Simulation summary

1. monoclinic ordered NiGe₀.₅Si₀.₅ in No. 11: r²SCAN states at the Fermi level 0.27 per eV per atom
2. trigonal Br₆InLiPa in No. 163: r2SCAN+rVV10 distance to the next valence band of its spin 0.00 eV, distance to the valence top of the other spin 0.84 eV